{"compound": "Y₃Sc₄N₇", "space_group": "R3m", "method": "MACE-MPA-0+D3(BJ) (machine-learned potential)", "cell volume (hexagonal axes) [Å³]": 530.5, "number of formula units Z": 3}